crystal, space group, case, functional, remark, result
Pu2VCl8, "C2/m, no. 12", -, HSE06, -, calculated minimum vertical gap between the valence and conduction bands 2.16 eV
YCuSe2, "C2/m, no. 12", "As incorporated on the Se sublattice, site 4i at 0.38 0 0.71, in the growth that favours it most", r²SCAN with HSE06 band edges, -, defect formation energy E^f for a mid-gap Fermi level 1.07 eV
BaNiRh2, "R3m, no. 160", -, r²SCAN, -, formation enthalpy -0.09 eV/atom
GaAlB2N4, "R3m, no. 160", +1% biaxial strain in the (0001) plane, r²SCAN, -, V/N 8.5 Å3/atom
CdGaAsS, R3m, -, HSE06, -, calculated band-gap energy 1.39 eV
RuAsP, "Pmn21, no. 31", -, r²SCAN+SOC, "The undoped crystal's own electrons and holes change the coefficient by 10 μV/K or more up to 10¹⁹ per cm³ at 600 K and up to 10²⁰ at 900 K, and the second set's often at heavier doping and lower temperature too. Those values hang on the gap, and on giving electrons and holes the same relaxation time. r2SCAN usually makes a gap too narrow. HSE06 gives these bands a gap of 0.95 eV", "c-axis Seebeck coefficient αc (undoped, T = 300 K) -195 uV/K; c-axis Seebeck coefficient αc (undoped, T = 600 K) -100 uV/K; c-axis Seebeck coefficient αc (undoped, T = 900 K) -87 uV/K"
Pd2GaBi, Pmmn, -, r²SCAN, -, number of electrons in occupied 6s states per Bi atom 1.8; occupied Bi 6s band centre relative to EF -10.91 eV; number of electrons in occupied 6p states per Bi atom 3.0; occupied Bi 6p band centre relative to EF -3.27 eV
Sr3GaGe3, "Imm2, no. 44", -, r²SCAN, -, average interband ε2 from 800 to 2500 nm 14.1; mean absorption cross section per unit volume of a small sphere in water at wavelengths from 700 to 1350 nm 9.1 μm² per μm³; mean absorption cross section per unit volume of a small sphere in water at wavelengths from 400 to 700 nm 10.6 μm² per μm³